Simulation summary

thortveitite-type indium disilicate by r²SCAN -> fixed-lattice dE_VBM/dT at 300 K 0.75 meV/K, zero-point renormalization of the valence band maximum at fixed lattice parameters 474 meV, phonon-induced shift of the valence band top at T = 300 K in a fixed cell 606 meV
Sr2ZnS3 (#62) by r²SCAN -> conduction band edge slope dE_c/dT at 300 K with fixed lattice parameters -0.19 meV/K, zero-point renormalization of the conduction band minimum at fixed lattice parameters -66 meV, phonon-induced CBM shift at T = 300 K in a fixed cell -101 meV
CaIn2O4 (Fd-3m) by r²SCAN -> fixed-lattice dE_VBM/dT at 300 K 0.30 meV/K, zero-point renormalization of the valence band maximum at fixed lattice parameters 237 meV, phonon-induced shift of the valence band top at T = 300 K in a fixed cell 283 meV
ordered MoSe1.5S0.5 (#156) by r²SCAN -> fixed-lattice dE_VBM/dT at 300 K 0.01 meV/K, zero-point renormalization of the valence band maximum at fixed lattice parameters 4 meV, phonon-induced shift of the valence band top at T = 300 K in a fixed cell 5 meV